Task: estimate the hybrid DFT (HSE06) result for the (001) surface of Ta6RhPt5 (Immm) (11.8 Å thin film).
Answer: work function φ 4.47 eV

Q: What does DFT (r2SCAN) give for the (10-11) surface of ScAuSi (P-6m2) (Si termination above Sc)?
A: The work function φ is 3.88 eV.

Task: estimate the DFT (r2SCAN) result for the (110) surface of pyrite-type silicon diphosphide (Pa-3) (SiP2 (out of Si2P2) termination above P).
Answer: work function φ 5.02 eV

Task: estimate the DFT (r2SCAN) result for the (100) surface of ScMg3 (I-43m).
Answer: work function φ 3.37 eV

Q: What does DFT (r2SCAN) give for the (11-22) surface of Zr5Si3N (P63/mcm)?
A: The work function φ is 3.52 eV.

Task: estimate the DFT (r2SCAN) result for the (20-21) surface of Re2C (P63/mmc).
Answer: work function φ 5.06 eV

Q: What does DFT (r2SCAN) give for the (111) surface of TaW (Pm-3m) (ending in half a plane of W over Ta)?
A: The work function φ is 4.08 eV.

Q: What does DFT (r2SCAN) give for the (010) surface of CrB-type ZrNi (nonmagnetic calculation)?
A: The work function φ is 3.64 eV.